Computed values

Calculations on SnGe (space group C2/m) with GGA-PBEsol yield a unit cell volume (8 atoms) of 180.6 Å³.

With vdW-DF-cx, we obtain for Cu4Sn (space group R-3m) a volume of the conventional unit cell (hexagonal axes) of 202.2 Å³, a number of atoms in the cell of 15 and a volume per atom of 13.48 Å³.

With PET-MAD-S 1.6 (machine-learned potential), we obtain for ideal β-cristobalite germania a conventional cell volume of 494.9 Å³ and a number of atoms in the cell of 24.

With HSE06, we obtain for KCuH2 (space group I-42d) a unit cell volume of 221.2 Å³ and a number of formula units Z of 4.

With PET-OMAD-S (machine-learned potential), we obtain for PdCoO$_{3}$ (space group #161) a volume of the conventional unit cell (hexagonal axes, 30 atoms) of 290.8 Å³.

With SevenNet-l3i5 (machine-learned potential), we obtain for Pb$_{2}$HfSi$_{3}$N$_{8}$ (space group #6) a unit cell volume of 194.4 Å³ and a number of atoms in the cell of 14.

With GGA-PBEsol, we obtain for Ga3NP2 (space group I-4m2) a unit cell volume (12 atoms) of 202.0 Å³.

With r2SCAN+rVV10, we obtain for Cs2BiCl4F (space group P4/mmm) a unit cell volume (Z = 1) of 275.4 Å³.

Calculations on zinc germanium nitride (space group #160) with GGA-PBEsol yield a unit-cell volume (hexagonal axes, Z = 3) of 138.0 Å³.

With r²SCAN, we obtain for RbKCu2F6 (space group P4/mcc) a volume of the conventional unit cell of 274.4 Å³ and a number of formula units Z of 2.

With PET-OMAD-S (machine-learned potential), we obtain for Al$_{2}$GaN$_{2}$Sb (space group #4) a unit cell volume (12 atoms) of 178.4 Å³ and a volume per atom of 14.86 Å³.

With optB88-vdW, we obtain for stannite Cu2ZnGeSe4 (space group I-42m) a conventional cell volume (16 atoms) of 361.3 Å³ and a volume per atom of 22.58 Å³.

With PET-OMAD-S (machine-learned potential), we obtain for In4AlSb5 (space group Cm) a unit-cell volume of 669.1 Å³ and a number of formula units Z of 2.

Calculations on Sn$_{2}$TiZrS$_{8}$ (space group #12) with GGA-PBEsol yield a cell volume of 529.9 Å³ and a number of formula units Z of 2.

With PET-OMat-S (machine-learned potential), we obtain for Li$_{6}$Ni (space group #166) a volume of the conventional unit cell (hexagonal axes) of 331.4 Å³, a number of formula units Z of 3 and a volume per atom of 15.78 Å³.

With GGA-PBEsol, we obtain for Ca4Ir2InGaN2 (space group I4/mmm) a volume of the conventional unit cell of 377.3 Å³ and a number of atoms in the cell of 20.

With GFN1-xTB (tight binding), we obtain for TiO2-II (space group Pbcn) a conventional cell volume (Z = 4) of 110.0 Å³.

Calculations on BiAgMg$_{2}$O$_{4}$ (space group #26) with GGA-PBEsol yield a unit cell volume of 214.0 Å³ and a number of atoms in the cell of 16.

Calculations on IrNi$_{3}$Co$_{2}$P$_{3}$ (space group #38) with LDA yield a volume of the unit cell (18 atoms) of 196.0 Å³ and a volume per atom of 10.89 Å³.

With RPBE, we obtain for Sn$_{3}$Hf$_{5}$ (space group #193) a volume of the unit cell of 362.6 Å³, a number of atoms in the cell of 16 and a volume per atom of 22.66 Å³.

With r²SCAN, we obtain for Ga$_{3}$InP$_{2}$Sb$_{2}$ (space group #35) a volume of the conventional unit cell of 411.4 Å³ and a number of formula units Z of 2.

With r²SCAN, we obtain for nickel (space group #225) a unit-cell volume (4 atoms) of 42.11 Å³.

With GGA-PBEsol, we obtain for Ga$_{2}$NiCoIr$_{2}$FeHf (space group #24) a cell volume V (Z = 4) of 428.0 Å³ and a volume per atom of 13.38 Å³.

Calculations on CuAgF$_{6}$ (space group #148) with LDA (remark: doubtful: it relaxed to a cell whose proportions differ from the given one's by over 8%) yield a cell volume (hexagonal axes) of 276.0 Å³, a number of formula units Z of 3 and a volume per atom of 11.50 Å³.